Task: estimate the MACE-MPA-0 (machine-learned potential) result for HfNbN (P3m1).
Answer: lowest optical phonon at the zone centre (negative if imaginary) 129.2 cm⁻¹

Q: What does DFT (PBEsol) give for VWN (P4/nmm)?
A: The lowest optical phonon at the zone centre (negative if imaginary) is 94.30 cm⁻¹.

Q: What does r2SCAN meta-GGA give for RuCuAl2 (P4/mmm)?
A: The lowest optical phonon at the zone centre (negative if imaginary) is 147.8 cm⁻¹, the resistivity from phonons at 300 K (in the basal plane) is 7.915 μΩ cm, the resistivity from phonons at 300 K (along c) is 10.80 μΩ cm, the electron-phonon coupling constant λ is 0.292 and the electrons' mean free path at 300 K is 17.01 nm.

Task: estimate the DFT (PBEsol) result for 3C-carborundum (+0.8% uniaxial deformation along [110]).
Answer: lowest optical phonon at the zone centre (negative if imaginary) 779.0 cm⁻¹